DFT results

With optB88-vdW, we obtain for CuCd2AlSe4 (I-42m) a harmonic mean of the directional hole effective masses of 0.447 m_e.
With r²SCAN, we obtain for SrMgGaGe2 (I-4m2) a n(Ga 4s) per atom summed over filled states of 1.2, a gallium 4s band centre (filled states only, Fermi level at zero) of -6.74 eV, a n(Ga 4p) per atom summed over filled states of 2.4, a gallium 4p band centre (filled states only, Fermi level at zero) of -3.81 eV, a n(Ge 4s) per atom summed over filled states of 1.6 and a germanium 4s band centre (filled states only, Fermi level at zero) of -8.36 eV.
Calculations on RhIn4 (P4/mmm) with r²SCAN yield an optical absorption per unit volume of a small spherical particle in water between 400 and 700 nm of 18 μm²/μm³ and an optical absorption per unit volume of a small spherical particle in water between 700 and 1350 nm of 4.7 μm²/μm³.
Calculations on Cs2W3O9(TeO3) (P6_3) with vdW-DF3-opt2, Reuss's bound, as under hydrostatic pressure yield a K0 of 50 GPa.
With r2SCAN+rVV10, we obtain for ZrTiTe4 (C2/m) a colour parameter L* of 63, a colour parameter a* of 6, a b* (CIELAB color) of -3 and a CIELAB chroma of 7.
With r2SCAN+rVV10, we obtain for high-temperature hexagonal BaAl2O4 (0001) with a cubic TiW (111) [bcc (111)] overlayer a shortest film–substrate distance of 1.97 Å.
Calculations on tetragonal WO3 (001) with a B2 ThTe (100) overlayer with r2SCAN+rVV10 yield a shortest film–substrate distance of 2.32 Å and an interfacial dipole shift of -1.92 eV.
Calculations on Al6P2AsSb3 (P3m1) with r²SCAN yield a length of lattice vector a of 4.129 Å, a lattice constant c of 20.48 Å, a ρ of 3.647 g/cm^3 and an average distance from each atom to its closest neighbor of 2.488 Å.
Calculations on Ta3NbNi2 (Fmm2) with PBEsol yield a min. optical phonon freq. at Γ (imag. as negative) of 78.64 1/cm.
Calculations on CuPdScO4 (Imma) with r2SCAN shifted to the HSE06 gap yield a n∞ of 3.66, an optical permittivity ε_opt of 13.4, a real refractive index (589 nm) of 3.22, a birefringence Δn at long wavelengths of 0.873, a refractive-index anisotropy at 589 nm of 1.868 and a lowest photon energy with direct absorption coefficient α_dir ≥ 1 μm⁻¹ of 1.09 eV.
With r²SCAN, we obtain for Ni8P2S (C2/m) a PDOS(EF) of nickel 3d orbitals per eV per atom of Ni of 0.56, a PDOS(EF) of phosphorus 3p orbitals per eV per atom of P of 0.25 and a PDOS(EF) of sulfur 3p orbitals per eV per atom of S of 0.49.
Calculations on RbSc2InS4 (P-6m2) with HSE06 yield a calculated VBM–CBM gap of 1.9 eV.